First-principles data

Formula	System	Functional	Remark	Standard deviation over sites of the vertical level above valence band (charge -1 to -2) [eV]
amorphous GeO2	Ir on Ge's site	hybrid DFT (HSE06)	this method missed its lab check; a learned potential made the glass; often inside a band	0.54